Computed values

CuPtO4 (I41md) by r2SCAN meta-GGA -> conventional cell volume (Z = 4) 246.0 Å³
YTi2Ir2 (I4/mmm) by r²SCAN+SOC -> conventional cell volume 191.6 Å³, number of atoms in the cell 10